Calculated properties

According to r2SCAN + SOC, orthorhombic Ca2AuN (Cmcm) (remark: The undoped crystal's own electrons and holes change the coefficient by 10 μV/K or more up to 10²⁰ per cm³ at 300 K, up to 10²⁰ at 600 K and up to 10²¹ at 900 K, and the second set's often at heavier doping and lower temperature too. Those values, of which some even have their sign reversed, hang on the overlap, and on giving electrons and holes the same relaxation time. r2SCAN can close a real gap. HSE06 gives these bands no gap) has a undoped Seebeck coefficient (c, 300 K) of -37 μV/K, a undoped Seebeck coefficient (c, 600 K) of -19 μV/K and a undoped Seebeck coefficient (c, 900 K) of -3 μV/K. At the HSE06 + SOC level, orthorhombic SrYCuTe2S (Cmcm) shows a undoped Seebeck coefficient (a, 600 K) of 28 μV/K, a undoped Seebeck coefficient (b, 600 K) of 34 μV/K, a undoped Seebeck coefficient (b, 900 K) of 43 μV/K, a undoped Seebeck coefficient (c, 600 K) of -529 μV/K and a undoped Seebeck coefficient (c, 900 K) of -476 μV/K. According to r2SCAN + SOC, SrCaZnP2 (Cmc21) (remark: The undoped crystal's own electrons and holes change the coefficient by 10 μV/K or more up to 10¹⁸ per cm³ at 600 K and up to 10¹⁹ at 900 K, and the second set's often at heavier doping and lower temperature too. Those values hang on the gap, and on giving electrons and holes the same relaxation time. r2SCAN usually makes a gap too narrow. HSE06 gives these bands a gap of 0.99 eV) has a undoped Seebeck coefficient (300 K) of 134 μV/K and a undoped Seebeck coefficient (600 K) of 39 μV/K. According to HSE06 + SOC, hexagonal Ba3Sr3As4P2 (P-62m) has a undoped Seebeck coefficient (a, 600 K) of 119 μV/K, a undoped Seebeck coefficient (a, 900 K) of 81 μV/K, a undoped Seebeck coefficient (c, 600 K) of -569 μV/K and a undoped Seebeck coefficient (c, 900 K) of -462 μV/K. According to HSE06 + SOC, C9H9Br2CuN2 (C2/m) (remark: The electrons are so heavy that they may hop rather than move in bands, which the calculation assumes) has a undoped Seebeck coefficient (600 K) of -688 μV/K and a undoped Seebeck coefficient (900 K) of -474 μV/K. At the r2SCAN + SOC level, tetragonal SrCaZnN2 (I4mm) (remark: The undoped crystal's own electrons and holes change the coefficient by 10 μV/K or more up to 10¹⁸ per cm³ at 900 K, and the second set's often at heavier doping and lower temperature too. Those values hang on the gap, and on giving electrons and holes the same relaxation time. r2SCAN usually makes a gap too narrow. HSE06 gives these bands a gap of 1.68 eV) shows a undoped Seebeck coefficient (600 K) of 5 μV/K and a undoped Seebeck coefficient (900 K) of -4 μV/K. At the HSE06 + SOC level, rhombohedral Bi3In3S8 (R-3m) shows a undoped Seebeck coefficient (a, 300 K) of -5 μV/K, a undoped Seebeck coefficient (a, 600 K) of -7 μV/K, a undoped Seebeck coefficient (a, 900 K) of -9 μV/K, a undoped Seebeck coefficient (c, 300 K) of -3 μV/K, a undoped Seebeck coefficient (c, 600 K) of -6 μV/K and a undoped Seebeck coefficient (c, 900 K) of -8 μV/K. At the HSE06 + SOC level, monoclinic PtGe2Te2Se2 (C2/m) shows a undoped Seebeck coefficient (best conducting, 300 K) of -390 μV/K, a undoped Seebeck coefficient (best conducting, 600 K) of -180 μV/K, a undoped Seebeck coefficient (best conducting, 900 K) of -107 μV/K, a undoped Seebeck coefficient (second, 300 K) of -392 μV/K, a undoped Seebeck coefficient (second, 600 K) of -127 μV/K and a undoped Seebeck coefficient (second, 900 K) of -43 μV/K. At the HSE06 + SOC level, orthorhombic ZrGeTe3Se (Cmc21) shows a undoped Seebeck coefficient (a, 600 K) of -217 μV/K, a undoped Seebeck coefficient (a, 900 K) of -117 μV/K, a undoped Seebeck coefficient (b, 600 K) of 160 μV/K, a undoped Seebeck coefficient (b, 900 K) of 124 μV/K, a undoped Seebeck coefficient (c, 600 K) of 120 μV/K and a undoped Seebeck coefficient (c, 900 K) of 92 μV/K. According to HSE06 + SOC, cubic ordered AlSb0.25As0.75 (P-43m) has a undoped Seebeck coefficient (600 K) of -385 μV/K and a undoped Seebeck coefficient (900 K) of -228 μV/K. At the HSE06 + SOC level, rhombohedral AuGaO2 (R-3m) shows a undoped Seebeck coefficient (600 K) of 64 μV/K and a undoped Seebeck coefficient (900 K) of 19 μV/K. At the r2SCAN + SOC level, trigonal ordered CdTe0.5Se0.5 (P3m1) (remark: The undoped crystal's own electrons and holes change the coefficient by 10 μV/K or more up to 10¹⁸ per cm³ at 600 K and up to 10¹⁹ at 900 K, and the second set's often at heavier doping and lower temperature too. Those values, of which some even have their sign reversed, hang on the gap, and on giving electrons and holes the same relaxation time. r2SCAN usually makes a gap too narrow. HSE06 gives these bands a gap of 0.78 eV) shows a undoped Seebeck coefficient (300 K) of -415 μV/K, a undoped Seebeck coefficient (600 K) of -244 μV/K and a undoped Seebeck coefficient (900 K) of -182 μV/K. At the r2SCAN + SOC level, monoclinic Ta2PdSe6 (C2/m) (remark: The undoped crystal's own electrons and holes change the coefficient by 10 μV/K or more up to 10²⁰ per cm³ at 300 K, up to 10²⁰ at 600 K and up to 10²¹ at 900 K, and the second set's often at heavier doping and lower temperature too. Those values, of which some even have their sign reversed, hang on the overlap, and on giving electrons and holes the same relaxation time. r2SCAN can close a real gap) shows a undoped Seebeck coefficient (best conducting, 300 K) of -15 μV/K, a undoped Seebeck coefficient (best conducting, 600 K) of -12 μV/K, a undoped Seebeck coefficient (best conducting, 900 K) of -11 μV/K, a undoped Seebeck coefficient (second, 300 K) of -22 μV/K, a undoped Seebeck coefficient (second, 600 K) of -38 μV/K and a undoped Seebeck coefficient (second, 900 K) of -46 μV/K. According to HSE06 + SOC, monoclinic Sb2AsSe2 (C2/m) has a undoped Seebeck coefficient (300 K) of -185 μV/K, a undoped Seebeck coefficient (600 K) of -122 μV/K and a undoped Seebeck coefficient (900 K) of -101 μV/K. According to r2SCAN + SOC, monoclinic Hf2TiPd4As4 (Pm) (remark: The undoped crystal's own electrons and holes change the coefficient by 10 μV/K or more up to 10²⁰ per cm³ at 300 K, up to 10²¹ at 600 K and up to 10²¹ at 900 K, and the second set's often at heavier doping and lower temperature too. Those values hang on the overlap, and on giving electrons and holes the same relaxation time. r2SCAN can close a real gap. HSE06 gives these bands no gap) has a undoped Seebeck coefficient (300 K) of 4 μV/K, a undoped Seebeck coefficient (600 K) of 21 μV/K and a undoped Seebeck coefficient (900 K) of 29 μV/K. According to r2SCAN + SOC, triclinic Ag2W2O7 (silver ditungstate) (P-1) has a undoped Seebeck coefficient (900 K) of -692 μV/K.